First-principles data

TlSe-type In0.5Ga0.5Te / MS1 / unit cell volume (16 atoms): 485.2 Å³ / volume per atom: 30.33 Å³